Computed values

| Formula | Space group | Method | Remark | Result |
|---|---|---|---|---|
| rhombohedral intermetallic AgAl | R3̄m | DFT-PBE | - | volume of the unit cell (hexagonal axes, Z = 3) 101.8 Å³; volume per atom 16.97 Å³ |
| tetragonal intermetallic Zr₄PtIn₂Ga | I4/mmm | DFT-HSE06 | - | cell volume V 643.2 Å³; number of formula units Z 4 |
| triclinic manganese tungsten oxide Mn₂WO₅ | P1 | r2SCAN+U | - | unit-cell volume 185.1 Å³; number of atoms in the cell 16 |
| V2WNi | P4/mmm | PET-OMat-S (machine-learned potential) | - | unit cell volume (4 atoms) 53.97 Å³ |
| monoclinic BiSrBS₄ | C2/m | DFT-r2SCAN | - | cell volume V (Z = 4) 666.0 Å³ |
| orthorhombic europium rhodium thallium silicide EuRhTl₂Si₂ | Imma | PBE+U | - | cell volume (24 atoms) 588.5 Å³ |
| tetragonal lutetium yttrium aluminum oxide LuYAl₂O₆ | P4/mmm | DFT-PBEsol | - | unit cell volume 98.59 Å³; number of atoms in the cell 10; volume per atom 9.860 Å³ |
| tetragonal ordered Cd₀.₂Zn₀.₈Se | I4̄m2 | PET-MAD-S 1.6 (machine-learned potential) | - | unit cell volume (20 atoms) 477.2 Å³; volume per atom 23.86 Å³ |
| tetragonal barium cadmium telluride Ba₄CdTe₅ | I4/mmm | DFT-HSE06 | - | unit cell volume (Z = 2) 820.9 Å³ |
| rhombohedral SbBN₂ | R3 | r2SCAN+D3(BJ) | - | cell volume (hexagonal axes, 36 atoms) 561.8 Å³ |
| tetragonal intermetallic VNi₆In | P4/mmm | BEEF-vdW | - | unit-cell volume 98.34 Å³; number of formula units Z 1 |
| monoclinic magnesium zirconium vanadium nitride Mg₂ZrVN₄ | P2/m | DFT-PBEsol | - | cell volume V (8 atoms) 81.43 Å³ |
| trigonal H₂Cd₂O₃ | P3̄m1 | DFT (LDA) | - | unit-cell volume 73.03 Å³; number of formula units Z 1 |
| monoclinic SnZrS₂Se₂ | Cm | r2SCAN+D3(BJ) | - | cell volume (12 atoms) 296.9 Å³; volume per atom 24.75 Å³ |
| VN | P63mc | DFT-r2SCAN | - | unit cell volume (Z = 2) 42.39 Å³; volume per atom 10.60 Å³ |
| hexagonal manganese palladium silicide MnPdSi | P6̄2m | MACE-MPA-0 (machine-learned potential) | - | volume of the conventional unit cell 125.9 Å³; number of formula units Z 3 |
| hexagonal indium telluride InTe | P6₃/mmc | PBE+D3(BJ) | - | cell volume 283.5 Å³; number of formula units Z 4 |
| orthorhombic GeSi₇ | Amm2 | DFT-r2SCAN | - | volume of the unit cell 326.4 Å³; number of formula units Z 2; volume per atom 20.40 Å³ |
| monoclinic chromium tantalum niobium boride CrTa₄NbB₆ | P2/m | optB88-vdW | - | cell volume 140.8 Å³; number of atoms in the cell 12; volume per atom 11.73 Å³ |
| triclinic silver vanadium iron oxide Ag₄VFe₃O₈ | P1 | PBE+U | - | volume of the unit cell (16 atoms) 206.2 Å³; volume per atom 12.89 Å³ |
| ZnSb2S | R3m | PET-MAD-S 1.6+D3(BJ) (machine-learned potential) | - | conventional cell volume (hexagonal axes, Z = 3) 323.2 Å³; volume per atom 26.94 Å³ |
| orthorhombic MgSiN₂ | Pmc2₁ | DFT-r2SCAN | - | cell volume V 84.56 Å³; number of formula units Z 2 |
| orthorhombic Na₅BO₄ | Pmmn | DFT-PBE | - | unit cell volume 250.2 Å³; number of atoms in the cell 20 |
| KCoO2 | P4/nmm | rev-vdW-DF2+U | not the ground state | cell volume (Z = 2) 114.8 Å³ |
| monoclinic Cu₆Ba₃SiGe₂ | C2/m | SevenNet-l3i5 (machine-learned potential) | - | unit cell volume 532.6 Å³; number of atoms in the cell 24 |
| rhombohedral intermetallic Ca₃Pd₇Au₂ | R3̄m | DFT-r2SCAN | - | unit cell volume (hexagonal axes) 677.5 Å³; number of atoms in the cell 36 |
| trigonal intermetallic IrAuSn₂ | P3̄m1 | DFT-r2SCAN | - | cell volume V 83.84 Å³; number of atoms in the cell 4; volume per atom 20.96 Å³ |
| L12 ScGa3 | Pm-3m | DFT-r2SCAN | - | unit-cell volume 67.56 Å³; number of atoms in the cell 4 |
| triclinic C₁₉H₁₆N₂ | P1̄ | r2SCAN+rVV10 | - | volume of the conventional unit cell (Z = 2) 671.9 Å³ |
| gamma-Ni₃Mo | - | DFT-r2SCAN | - | unit cell volume 92.33 Å³; number of atoms in the cell 8 |
| Sc2Fe | I4/mmm | DFT-r2SCAN | - | unit-cell volume 111.7 Å³; number of atoms in the cell 6 |
| triclinic lanthanum tungsten oxide La₂WO₅ | P1̄ | DFT-r2SCAN | - | unit cell volume 495.0 Å³; number of formula units Z 4; volume per atom 15.47 Å³ |